Calculated properties

DFT (r2SCAN) run on Pd12Cu6Ge in R-3 finished: average Bader charge of Pd = -0.17 e, average Bader charge of Cu = 0.25 e, average Bader charge of Ge = 0.51 e
DFT (r2SCAN) run on Ba2CuZn3 in Fmmm finished: average Bader charge of Ba = 1.16 e, average Bader charge of Cu = -0.68 e, average Bader charge of Zn = -0.54 e
r2SCAN+U run on MgGaTiO4 in P4122 finished: average Bader charge of Mg = 1.75 e, average Bader charge of Ga = 1.92 e, average Bader charge of Ti = 2.05 e, average Bader charge of O = -1.43 e
r2SCAN+U run on FeSb2O4 in P42/mbc finished: average Bader charge of Fe = 1.49 e, average Bader charge of Sb = 1.89 e, average Bader charge of O = -1.32 e
DFT (r2SCAN) run on Sr2AgGa3Al4 in P-4m2 finished: average Bader charge of Sr = 1.34 e, average Bader charge of Ag = -1.29 e, average Bader charge of Ga = -1.66 e, average Bader charge of Al = 0.90 e
DFT (r2SCAN) run on Na3ScNp2S6 in C2/m finished: average Bader charge of Na = 0.87 e, average Bader charge of Sc = 1.88 e, average Bader charge of Np = 1.88 e, average Bader charge of S = -1.37 e
DFT (r2SCAN) run on Sr3Sn4Bi in I4/mcm finished: average Bader charge of Sr = 1.37 e, average Bader charge of Sn = -0.65 e, average Bader charge of Bi = -1.52 e
r2SCAN+U run on Cd4CrPaO8 in R3m finished: average Bader charge of Cd = 1.27 e, average Bader charge of Cr = 1.87 e, average Bader charge of Pa = 2.93 e, average Bader charge of O = -1.23 e
r2SCAN+rVV10 run on K3Ce3GeS8 in R-3m finished: average Bader charge of K = 0.82 e, average Bader charge of Ce = 1.95 e, average Bader charge of Ge = 0.93 e, average Bader charge of S = -1.15 e
r2SCAN+rVV10 run on Sr2MnZrSe5 in Cmc21 finished: average Bader charge of Sr = 1.52 e, average Bader charge of Mn = 1.07 e, average Bader charge of Zr = 2.06 e, average Bader charge of Se = -1.23 e
DFT (r2SCAN) run on ZnZrTe2 in Amm2 finished: average Bader charge of Zn = 0.15 e, average Bader charge of Zr = 1.58 e, average Bader charge of Te = -0.86 e
r2SCAN+rVV10 run on Ca2HgBr6 in C2/m finished: average Bader charge of Ca = 1.56 e, average Bader charge of Hg = 0.77 e, average Bader charge of Br = -0.65 e